[DFT (r2SCAN)] Pt₂Zn (Fd3̄m, #227): unit-cell volume = 401.1 Å³, number of atoms in the cell = 24
[DFT (PBEsol)] Ag8Cu (C2/m): unit-cell volume = 289.4 Å³, number of atoms in the cell = 18
[DFT (r2SCAN)] NbGe2 (Pnma): unit-cell volume = 204.2 Å³, number of formula units Z = 4
[DFT (r2SCAN)] Ba₈Hf₆O₁₉(O₂) (P1, #1): unit-cell volume = 535.1 Å³, number of atoms in the cell = 35
[DFT (PBE)] Mg3CuO4 (Pm-3m): unit-cell volume = 76.47 Å³, number of formula units Z = 1
[DFT (r2SCAN)] PdGeSe (P2₁3, #198): unit-cell volume = 224.9 Å³, number of atoms in the cell = 12
[DFT (PBEsol)] MgMo2Si2 (P4/mbm): unit-cell volume = 143.8 Å³, number of atoms in the cell = 10, volume per atom = 14.38 Å³
[DFT-LDA] Pt₅InP (P4/mmm, #123): unit-cell volume (Z = 1) = 107.3 Å³